Computed values

We ran PBEsol on CsHO [Cmc2_1] (+1.5% (001) biaxial strain) and found that its lowest ω_opt(Γ) (< 0 if imaginary) is 55.51 cm^-1, its orientationally averaged electronic relative permittivity εr,∞ is 3.094 and its static refractive index n(0) averaged over directions is 1.759.

When Ir4GeSi [P4mm] is calculated with LDA, the V/N is 14.5 A^3/atom.

We ran r2SCAN+U+rVV10 on Mn2PdO6 [C2/m] (for T = 600 K) and found that its κL along a is 28 W m-1 K-1, its lattice thermal conductivity along [010] is 70 W m-1 K-1 and its κL along c is 22 W m-1 K-1.

When Hf2CAs [P6_3/mmc] is calculated with r²SCAN, the wavelength of the dip in reflectivity is 480 nm and the reflectance at the local minimum of the reflection spectrum is 38 %.

We ran r²SCAN on Y3Sc2InN6 [P3m1] and found that its lowest ω_opt(Γ) (< 0 if imaginary) is 76.78 cm^-1.

When Sr2Au3Al4Ge [P-4m2] is calculated with r²SCAN, the average Bader charge of Sr is 1.39 e, the average Bader charge of Au is -2.50 e, the average Bader charge of Al is 1.50 e and the average Bader charge of Ge is -1.30 e.

When a (10-10)-oriented Mg3Ta6O11 surface [P-3m1] (outermost layer a half-occupied layer of O, subsurface MgO, from the bulk band edges) is calculated with r²SCAN, the surface IP is 3.89 eV.

When silicon oxide phosphate [R-3] is calculated with r²SCAN, the electron band mass is 0.55 m₀.